r2SCAN+rVV10 gives Cu₂MnTe₃ (space group No. 11) a volume of the unit cell (12 atoms) of 281.3 Å³ and a volume per atom of 23.44 Å³.
r2SCAN meta-GGA predicts that Sr₃BN₃ (space group No. 123) has a volume of the unit cell of 122.8 Å³, a number of atoms in the cell of 7 and a volume per atom of 17.54 Å³.
r2SCAN+rVV10 gives Fr₂PdH₄ (space group No. 136) a volume of the unit cell (14 atoms) of 346.9 Å³ and a volume per atom of 24.78 Å³.
r2SCAN meta-GGA gives K₂RuF₅ (space group No. 12) a volume of the unit cell of 492.8 Å³, a number of formula units Z of 4 and a volume per atom of 15.40 Å³.
DFT (PBEsol) predicts that FeCo₁₅Ni₄ (space group No. 123) has a volume of the unit cell (20 atoms) of 208.3 Å³.
DFT (PBE) gives MgZn₃O₄ (space group No. 160) a volume of the unit cell (hexagonal axes) of 296.1 Å³ and a number of formula units Z of 3.
SevenNet-l3i5+D3(BJ) (machine-learned potential) gives BaZnAsF (space group No. 129) a volume of the unit cell of 171.3 Å³ and a number of formula units Z of 2.
r2SCAN meta-GGA gives Cd₂ZnSe₃ (space group No. 156) a volume of the unit cell (Z = 1) of 160.4 Å³.